DFT results

[r²SCAN+rVV10] BaSrCdBiAs (space group Cmc21): elastic tensor component C44 = 13.7 GPa, elastic tensor component C55 = 27.6 GPa, elastic tensor component C66 = 32.7 GPa
[r²SCAN] ZnHfN2 (space group Pna2_1): static εr = 12
[r²SCAN+rVV10] MgGaAlTe2Se2 (space group P1), T = 300 K: lattice heat conductivity = 6.0 W/(m K), lattice contribution to thermal conductivity in the isotopically pure limit = 6.2 W/(m K), lattice contribution to the thermal conductivity with 100 nm grains = 3.2 W/(m K), lattice contribution to the thermal diffusivity = 4.5 mm²/s, constant-volume heat capacity = 1.35 MJ/(m³ K), anharmonic linewidth/frequency (heat-capacity-weighted, %) = 0.86
[r²SCAN] KIn4S5Cl (space group P2_1/m): NN In–S separation = 2.52 Å, NN In–Cl separation = 2.81 Å, NN K–Cl separation = 3.17 Å